Formula; Theory; Remark; Result
P63/mmc Hf(0001) on P63cm YInO3(11-20); r²SCAN+rVV10; this method failed a lab check: work of separation; work of separation 3.67 J/m²
cubic ScNiSb (100) on a cubic SrTiO₃ (100) substrate; r²SCAN+rVV10; -; "work of separation 1.64 J/m²; shortest distance across 1.83 Å; interface dipole 0.0529 eV"
cubic CeO₂ (111) on a cubic GaAs (111)B substrate, lattice match 2; r²SCAN+rVV10; -; "work of separation 1.04 J/m²; shortest distance across 1.79 Å; interface dipole -0.433 eV"
L10 MnPt (001) on an AlB2-type YSi₂ (101̄0) substrate; r²SCAN+rVV10; -; "work of separation 4.78 J/m²; shortest distance across 2.39 Å; contact potential 0.59 eV"
tetragonal ScVO₄ (101) on a tetragonal AlInP₂ (112) [zincblende (110)] substrate; r²SCAN+rVV10; -; "work of separation 0.73 J/m²; shortest distance across 1.85 Å; interface dipole -1.10 eV"
cubic BaZrO₃ (110) on a hexagonal Ba₄Ta₂O₉ (101̄0) substrate; r²SCAN+rVV10; -; "work of separation 0.711 J/m²; shortest distance across 2.54 Å; interface dipole 0.574 eV"
TiN(001) on ZnO(11−20) (wurtzite structure); r²SCAN+rVV10; this method failed a lab check: a work of adhesion's change between two substrates; "work of separation 1.31 J/m²; work of adhesion (at most twice the metal's surface energy) 1.31 J/m²; contact angle 106 degrees"
monoclinic Bi₂In₄S₉ (001) on an orthorhombic V₂MoO₈ (010) substrate; r²SCAN+rVV10; -; "work of separation 0.97 J/m²; shortest distance across 2.48 Å; interface dipole -0.69 eV"
β-In₂S₃ (001) on a tetragonal BaSrTi₂O₆ (110) [perovskite (100)] substrate; r²SCAN+rVV10; -; "work of separation 0.962 J/m²; shortest distance across 2.24 Å; interface dipole 0.628 eV"
I41/amd Sn(101) on P63/mcm Ti5Si3(10-11), fit 2; r²SCAN+rVV10; -; "work of separation 2.57 J/m²; shortest distance across 2.73 Å; contact potential 0.535 eV"
hexagonal ZrB₂ (112̄0) on an orthorhombic ZrGe₂ (010) substrate; r²SCAN+rVV10; -; "work of separation 3.34 J/m²; shortest distance across 2.15 Å; contact potential -1.29 eV"
trigonal TiTe₂ (0001) on an orthorhombic PbO (100) substrate; r²SCAN+rVV10; this method failed a lab check: work of separation; work of separation 0.30 J/m²
A15 Cr₃Si (110) on an orthorhombic Rb₂PtS₂ (011) substrate; r²SCAN+rVV10; this method failed a lab check: work of separation; work of separation 1.48 J/m²
tetragonal Mn₂Au (001) on a fcc Ni (100) substrate, lattice match 2; r²SCAN+rVV10; -; "work of separation 4.35 J/m²; shortest distance across 2.39 Å; contact potential -1.14 eV"
Mo(110) on SiO2(0001) (quartz structure); r²SCAN+rVV10; this method failed a lab check: a work of adhesion's change between two substrates; "work of separation 0.31 J/m²; work of adhesion (at most twice the metal's surface energy) 0.31 J/m²; contact angle 155 degrees"
trigonal Pr₂O₃ (0001) on a cubic AgBr (100) substrate, lattice match 3; r²SCAN+rVV10; -; "work of separation 0.632 J/m²; shortest distance across 2.32 Å; interface dipole -0.715 eV"
chalcopyrite AgAlTe₂ (101) on a monoclinic Ba₂Bi₂O₅ (101̄) substrate; r²SCAN+rVV10; -; "work of separation 0.53 J/m²; shortest distance across 1.74 Å; interface dipole 1.19 eV"
F-43m CdSe(110) on Ama2 Sr2SnS4(100); r²SCAN+rVV10; -; "work of separation 0.70 J/m²; shortest distance across 2.61 Å; interface dipole 1.42 eV"
orthorhombic RbO (011) on a cubic GeTe (110) substrate, lattice match 2; r²SCAN+rVV10; -; "work of separation 0.330 J/m²; shortest distance across 3.56 Å; interface dipole -2.46 eV"
Mo-terminated A15-type Mo₃Si (110)/Re (0001) interface; r²SCAN+rVV10; -; "work of separation 5.03 J/m²; work of adhesion (at most twice the metal's surface energy) 5.03 J/m²; contact angle 55 degrees; spacing 1.87 Å"
tetragonal AgAlS₂ (101) on a tetragonal K₂MgH₄ (001) substrate; r²SCAN+rVV10; -; "work of separation 0.68 J/m²; shortest distance across 1.62 Å; interface dipole 2.57 eV"
P63/mmc V2AlC(0001) on Ima2 Ca2Al2O5(010); r²SCAN+rVV10; this method failed a lab check: work of separation; work of separation 2.35 J/m²
I41/a NbO2(101) on Aea2 Si2CN4(100); r²SCAN+rVV10; -; "work of separation 1.46 J/m²; shortest distance across 1.66 Å; interface dipole -1.88 eV"
L-Mg₂NF (001) on a cubic Ge (100) substrate, lattice match 4; r²SCAN+rVV10; -; "work of separation 0.932 J/m²; shortest distance across 1.96 Å; interface dipole -2.14 eV"